| formula | space group | method | result |
|---|---|---|---|
| Bi3Ca3As2PS3 | Cm | r²SCAN+D3(BJ) | volume of the conventional unit cell (24 atoms) 600.7 Å³; volume per atom 25.03 Å³ |
| Al4Pd2Ni13Ta | P4/m | r²SCAN | volume of the conventional unit cell (Z = 1) 233.0 Å³; volume per atom 11.65 Å³ |
| AlRuRe | P4mm | PBEsol | volume of the conventional unit cell (6 atoms) 82.02 Å³; volume per atom 13.67 Å³ |
| YSI | Pmmn | r²SCAN+D3(BJ) | volume of the conventional unit cell (Z = 2) 205.4 Å³ |
| Pt2Te2ClF3 | P1 | r²SCAN+rVV10 | volume of the conventional unit cell 161.4 Å³; number of formula units Z 1; volume per atom 20.18 Å³ |
| anti-ReO3-type sodium nitride | - | MACE-MPA-0 (machine-learned potential) | volume of the conventional unit cell (4 atoms) 107.6 Å³ |
| C4H7BrAtNS2 | Cc | PET-MAD-S 1.6 (machine-learned potential) | volume of the conventional unit cell (64 atoms) 976.8 Å³ |
| HgLiRbTe2 | I-4m2 | r²SCAN+rVV10 | volume of the conventional unit cell (10 atoms) 315.5 Å³ |
| Cs2Te2 | Pbam | r²SCAN | volume of the conventional unit cell 367.5 Å³; number of atoms in the cell 8 |
| Sn3SiC | Ima2 | r²SCAN | volume of the conventional unit cell (Z = 4) 417.8 Å³; volume per atom 20.89 Å³ |
| NaSi2N3 | Cmc2_1 | PET-OMAD-S (machine-learned potential) | volume of the conventional unit cell (Z = 4) 255.3 Å³; volume per atom 10.64 Å³ |
| Ag3Ta | P4/mmm | SCAN | volume of the conventional unit cell 69.36 Å³; number of formula units Z 1; volume per atom 17.34 Å³ |
| CrRbCs2O4 | P2_1 | r²SCAN+U | volume of the conventional unit cell (Z = 2) 350.4 Å³ |
| CuCo2Nb3 | P-3m1 | PBEsol | volume of the conventional unit cell 83.73 Å³; number of formula units Z 1; volume per atom 13.96 Å³ |
| AgCoLa2 | P2_1/m | PBEsol | volume of the conventional unit cell 192.7 Å³; number of formula units Z 2; volume per atom 24.09 Å³ |
| PbBaTe2 | R-3m | PBEsol | volume of the conventional unit cell (hexagonal axes) 451.5 Å³; number of formula units Z 3 |
| LaSb (lanthanum antimonide) | P4/mmm | BEEF-vdW | volume of the conventional unit cell (Z = 1) 63.08 Å³; volume per atom 31.54 Å³ |
| Sn4CuPd2Ni | C2/m | HSE06 | volume of the conventional unit cell 302.9 Å³; number of atoms in the cell 16 |
| ScThGe | I4/mmm | r²SCAN | volume of the conventional unit cell 295.4 Å³; number of formula units Z 4; volume per atom 24.62 Å³ |
| GaPt2Sc | I-4m2 | HSE06 | volume of the conventional unit cell (8 atoms) 127.8 Å³ |
| BeCuPd2 | P4/mmm | r²SCAN | volume of the conventional unit cell (4 atoms) 48.64 Å³ |
| PtFe4Zr | F-43m | r²SCAN | volume of the conventional unit cell 331.7 Å³; number of atoms in the cell 24 |
| AuMg3 | P6_3/mmc | EAM (force field) | volume of the conventional unit cell (8 atoms) 181.7 Å³ |
| Ti2S3Te | P3m1 | r²SCAN+D3(BJ) | volume of the conventional unit cell (6 atoms) 125.9 Å³ |